DFT results

- CoV (No. 221), -0.5% uniaxial strain along [110]: PBEsol+DMFT Sommerfeld coefficient 25.38 mJ/(mol K²)
- ScNb4Fe5 (No. 123), -1.2% uniaxial strain along [100]: PBEsol+DMFT Sommerfeld coefficient 65.61 mJ/(mol K²)
- Co2NiIn2 (No. 160): PBEsol+DMFT Sommerfeld coefficient 102.75 mJ/(mol K²)
- ReFe (No. 12): PBEsol+DMFT Sommerfeld coefficient 6.644 mJ/(mol K²)